Calculated properties

Task: estimate the PBEsol result for CaTaN2 (space group Fd-3m).
Answer: unit cell volume 753.9 Å³ and number of formula units Z 16

Task: estimate the PBEsol result for Hf4Nb4InGa (space group Cmmm).
Answer: volume of the unit cell 381.2 Å³ and number of atoms in the cell 20

Task: estimate the r2SCAN result for Cs2AuSn (space group P-4m2).
Answer: volume of the unit cell (16 atoms) 722.7 Å³

Q: What does AM05 give for CaCN2 (calcium carbodiimide) (space group R-3m)?
A: The cell volume V (hexagonal axes) is 173.6 Å³ and the number of atoms in the cell is 12.

Q: What does r²SCANh give for Zn4SbSe2I (space group I-42m)?
A: The unit-cell volume (16 atoms) is 423.2 Å³.

Q: What does PET-OMAD-S (machine-learned potential) give for In2SbBi (space group I-42d)?
A: The volume of the conventional unit cell (Z = 4) is 579.2 Å³.

Q: What does PET-MAD-S 1.6 (machine-learned potential) give for BaCaBiBr (space group R-3m)?
A: The unit cell volume (hexagonal axes) is 955.7 Å³ and the number of atoms in the cell is 24.

Task: estimate the PET-OMAD-S (machine-learned potential) result for MgBeHg6S8 (space group F-43m).
Answer: cell volume V 1485 Å³ and number of atoms in the cell 64

Task: estimate the r2SCAN result for Os2PO5 (space group I41/amd).
Answer: volume of the conventional unit cell (Z = 4) 376.0 Å³

Task: estimate the SCAN result for alpha-sodium tetrathiophosphate.
Answer: unit cell volume (16 atoms) 335.0 Å³ and volume per atom 20.94 Å³

Q: What does r2SCAN give for KYBeF6 (space group P21/m)?
A: The volume of the unit cell is 235.6 Å³, the number of atoms in the cell is 18 and the volume per atom is 13.09 Å³.

Task: estimate the LDA result for B4 zinc monoxide.
Answer: volume of the unit cell 44.90 Å³ and number of atoms in the cell 4

Task: estimate the rev-vdW-DF2 result for HfZrTaS6 (space group P3m1).
Answer: unit cell volume (9 atoms) 189.6 Å³

Task: estimate the r²SCAN-L result for ScAlSn (space group Cmcm).
Answer: volume of the conventional unit cell 254.4 Å³ and number of atoms in the cell 12

Task: estimate the r2SCAN result for Ti4Au4C3 (space group P-3m1).
Answer: unit-cell volume (Z = 1) 150.4 Å³

Q: What does r2SCAN give for ThNiAl3 (space group I4mm)?
A: The unit-cell volume (Z = 2) is 184.8 Å³.